Calculated properties

DFT-r2SCAN gives Ir12Ru3Mn (space group P4/mmm) a states at the Fermi level of 0.86 per eV per atom. r2SCAN0 gives In3BP3Sb (space group Amm2) a volume of 23.3 Å³ per atom. DFT (LDA) predicts that Tl2ICl (space group Amm2) has a formation energy of -1.10 eV per atom. DFT-r2SCAN gives cubic Laves phase Mn2U an interband ε2 (0.5 eV) of 71, an interband ε2 (0.75 eV) of 56, an interband ε2 (1 eV) of 62, an interband ε2 (1.25 eV) of 54, an interband ε2 (1.5 eV) of 54 and an interband ε2 (2 eV) of 28. DFT-PBEsol gives MgNa2SiTe4 (space group I-42m) (remark: doubtful) a mean electronic relative permittivity of 8.079 and a long-wavelength refractive index (mean over directions) of 2.842. DFT-r2SCAN predicts that NiYGe3 (space group Cmmm) has a bulk modulus of 107 GPa. r2SCAN+rVV10 predicts that MgH4S2Cl2 (space group C2/m) has a distance to the next valence band of 0.44 eV. r2SCAN+rVV10 gives Zr5Se8 (space group Cm) a resistivity times mean free path along worst axis of 968 ×10⁻¹⁶ Ω m². DFT-r2SCAN gives CuMg4Sr (space group Pmma) a shear modulus of 22.2 GPa, a Young's modulus of 55.2 GPa, a Poisson ratio of 0.24, a density of 2.79 g/cm³, a hydrostatic bulk modulus of 35.5 GPa and a universal anisotropy index of 0.99. PET-MAD-S 1.6 (machine-learned potential) gives CuSn4 (space group Ccce) (remark: doubtful) a lowest optical phonon at the zone centre (negative if imaginary) of 27.27 cm⁻¹. MACE-MPA-0 (machine-learned potential) gives ordered Mg0.25Zn0.75S0.5Se0.5 (space group R3m) a lowest optical phonon at the zone centre (negative if imaginary) of -63.54 cm⁻¹. r2SCAN + spin-orbit coupling predicts that electrons in Zn2InPN4 (space group Pmn21) has a highest power factor over relaxation time (300 K) of 2.1 ×10¹⁰ W/(m K² s), a highest power factor over relaxation time (600 K) of 5.8 ×10¹⁰ W/(m K² s) and a highest power factor over relaxation time (900 K) of 10 ×10¹⁰ W/(m K² s). HSE06+D3 gives ScSbS3 (space group Pnma) a volume of 19.9 Å³ per atom. r2SCAN+D3(BJ) predicts that C34H54Se2 (space group P-1) (remark: doubtful: the cell isn't fully relaxed) has a volume of 8.2 Å³ per atom. r2SCAN+rVV10 gives C12H6O2S2 (space group P2_1/c) an energy above hull of 330 meV/atom, a cohesive energy of 5.37 eV/atom and a density of 1.70 g/cm³. DFT-PBEsol predicts that orthorhombic BaSi2 (space group Pnma) (-0.8% biaxial strain in the (010) plane) has a lowest optical phonon at the zone centre (negative if imaginary) of 53.90 cm⁻¹.